Calculations on Sc2AlCrO6 (No. 146) with r2SCAN+U yield a conventional cell volume (hexagonal axes) of 305.1 Å³, a number of formula units Z of 3 and a volume per atom of 10.17 Å³.